Simulation summary

hexagonal KSrBe2(BO3)2F in P63/m, No. 176 (T/K = 300) was studied in r2SCAN, where its lattice thermal conductivity equals 2.4 W/(m K), its isotopically pure lattice thermal conductivity equals 2.4 W/(m K), its lattice thermal conductivity in 100 nm grains equals 2.3 W/(m K), its lattice thermal diffusivity equals 1.1 mm²/s, its isochoric heat capacity equals 2.29 MJ/(m³ K) and its heat capacity weighted anharmonic linewidth percent of frequency equals 3.9.
Within CAM-B3LYP, hexagonal Ce3Ga3Ge2O10S3 in P-62c, No. 190 (using the r²SCAN-relaxed structure) is found to have a theoretical least direct gap of 6.56 eV.
Sn2P2S6 in C2/m was studied in r2SCAN+rVV10, where its hole mass (along b) equals 0.36 m_e, its hole mass (at 5° from a) equals 0.87 m_e and its hole mass (at 5° from the normal to the ab plane) equals 1.7 m_e.
cubic Co7Al in Im-3m, No. 229 (double counting: fixed, bands: r2scan, kelvin: 600) was studied in r2SCAN+DMFT at 600 K with a fixed double counting, paramagnetic, where its paramagnet's gap by DMFT equals 0.0 eV, its paramagnet's largest lasting local moment along one axis by DMFT equals 0.97 μB and its largest instantaneous local moment along one axis by DMFT equals 1.64 μB.
Within HSE06, rhombohedral BaPbF6 in R-3m, No. 166 is found to have a theoretical band gap of 5.32 eV.
FeCrO2Cl2 in Pmm2 was studied in r2SCAN+U+rVV10 shifted to the HSE06 gap, where its refractive index at long wavelengths equals 2.07, its electronic permittivity equals 4.30, its refractive index at 589 nm equals 2.16, its birefringence at long wavelengths equals 0.102, its birefringence at 589 nm equals 0.118 and its onset of direct absorption at 1 per μm equals 3.29 eV.
Within r2SCAN, orthorhombic LuThPt2 in Amm2, No. 38 is found to have an electrons per atom (filled shells, Th 5f) of 0.6, a band centre from the Fermi level (filled shells, Th 5f) of -2.52 eV, an electrons per atom (filled shells, Pt 5d) of 8.9 and a band centre from the Fermi level (filled shells, Pt 5d) of -3.78 eV.
La4Mn3TiO12 in P-1 was studied in r2SCAN+U, where its Curie temperature equals 195 K, its mean field temperature equals 402 K, its Curie Weiss temperature equals 329 K, its magnon bandwidth equals 115 meV, its spin wave stiffness equals 76 meV Å² and its exchange stiffness equals 1.6 pJ/m.
orthorhombic SrCaGa4O8 in Imm2, No. 44 was studied in r2SCAN, where its lattice thermal conductivity along a at 300 K by the Boltzmann equation in r2SCAN equals 1.64 W/(m K), its lattice thermal conductivity along b at 300 K by the Boltzmann equation in r2SCAN equals 1.54 W/(m K), its lattice thermal conductivity along c at 300 K by the Boltzmann equation in r2SCAN equals 1.67 W/(m K), its free path beyond which half of the heat is carried at 300 K by the Boltzmann equation in r2SCAN equals 5.0 nm, its mean lattice thermal conductivity with one isotope of each element at 300 K by the Boltzmann equation in r2SCAN equals 1.62 W/(m K) and its share of the heat-carrying phonons' scattering that is by four-phonon collisions at 300 K by the Boltzmann equation in r2SCAN equals 24.1 %.
CuHf in Pm-3m was studied in SevenNet-l3i5 (machine-learned potential), where its volume equals 16.9 Å³/atom.
Within r2SCAN+rVV10, orthorhombic La3ONTe2 in Pnma, No. 62 is found to have an electrons per atom (filled shells, N 2p) of 3.8, a band centre from the valence band top (filled shells, N 2p) of -1.24 eV, an electrons per atom (filled shells, Te 5s) of 1.7, a band centre from the valence band top (filled shells, Te 5s) of -9.87 eV, an electrons per atom (filled shells, Te 5p) of 4.6 and a band centre from the valence band top (filled shells, Te 5p) of -1.46 eV.
Within r2SCAN, ZnBeGe2N4 in I-4 (at 600 K) is found to have a frequency below which heat is carried (50%) of 100 cm-1 and a frequency below which heat is carried (90%) of 185 cm-1.